Calculated properties

## ordered Sc2In0.5Ga0.5N (space group P-6m2)
DFT (r2SCAN) results
C11: 224 GPa
C12: 62.5 GPa
C13: 56.1 GPa
C33: 222 GPa
C44: 73.9 GPa

## CaY2PdO6 (space group P21/c)
DFT (r2SCAN) results
C11: 247 GPa
C12: 125 GPa
C13: 93.1 GPa
C22: 270 GPa
C23: 102 GPa
C33: 195 GPa